Compound & Space group & Theory & Result \\
\hline
C13H18N2O6 & P-1 & r2SCAN+rVV10 & average C Bader charge 0.45 e; average H Bader charge 0.24 e; average O Bader charge -1.26 e; average N Bader charge -1.32 e \\
C₃₄H₃₀N₂NiO₁₂ & P-1 & r2SCAN+rVV10 & average N Bader charge -1.31 e; average H Bader charge 0.27 e; average Ni Bader charge 1.34 e; average C Bader charge 0.25 e; average O Bader charge -1.26 e \\
Au₆SnBi & Pmm2 & r²SCAN & average Au Bader charge -0.26 e; average Sn Bader charge 0.78 e; average Bi Bader charge 0.75 e \\
Tm(SeO3)F & P21/c & r²SCAN & average Tm Bader charge 2.32 e; average Se Bader charge 2.12 e; average O Bader charge -1.21 e; average F Bader charge -0.80 e \\